Computed values

crystal	symmetry	case	method	remark	result
KN2Nb	I-42d	gap: HSE06, wavelength: 248, period: 100, width: 30, height: 150	r2SCAN with the gap of HSE06, with independent particles	-	index of refraction of the film at 248 nm 1.82; extinction coefficient k of the film at 248 nm 1.40
MgInGaF6	P312	-	r2SCAN	-	bulk modulus 42 GPa
ordered Mg0.25Hg0.75S	P-43m	-	HSE06+SOC	-	intrinsic carrier concentration at 900 K 1e+16 cm^-3
Mg2InGe	P21/m	-	r2SCAN	-	C44 27.5 GPa; C55 25.7 GPa; C66 20.2 GPa; C15 1.0 GPa; C25 2.4 GPa; C35 1.6 GPa
AgOSbSe	P4/nmm	-	r2SCAN	-	E_above_hull 121 meV per atom; energy of cohesion 3.27 eV/atom; ρ 7.45 g/cm³; SOC-corrected formation energy -0.567 eV/atom
MnPt6W	P4/mmm	-	r2SCAN	-	net spin moment 0.00 μ_B/atom
AuBa2Ge2Zn	P-6m2	-	r2SCAN	-	magnitude of the Zn quadrupole coupling constant 28.8 MHz; highest ν_NQR(Zn) 8.65 MHz
Co2GaSbV2	I-42d	-	r2SCAN shifted to the HSE06 gap	-	calculated onset energy in excess of the band gap E_g 0.39 eV; direct absorption edge (α = 10 μm⁻¹) 2.00 eV; α_direct at λ = 589 nm 34 per μm; η_max of an ideal 0.5 μm thick solar cell (direct transitions only) 21.0 %
C12H9F6N4P	P21	-	r2SCAN+rVV10 shifted to the HSE06 gap	-	direct absorption edge (α = 1 μm⁻¹) 4.80 eV; calculated onset energy in excess of the band gap E_g 0.00 eV; direct absorption edge (α = 10 μm⁻¹) 4.86 eV; α_direct at λ = 589 nm 0.00 per μm; η_max of an ideal 0.5 μm thick solar cell (direct transitions only) 0.0 %
InNiS3Zr	P-1	-	r2SCAN	-	bulk modulus B 26.1 GPa
BrI5Tl6	C2/m	-	r2SCAN+rVV10	-	⟨V_Bader⟩(Tl) 33.6 Å³; ⟨V_Bader⟩(I) 49.9 Å³; ⟨V_Bader⟩(Br) 39.8 Å³
Al2Ni2Se5	P-3m1	2D form, 2L	r2SCAN+rVV10	not the ground state; doubtful	cleaving energy 0.27 J/m^2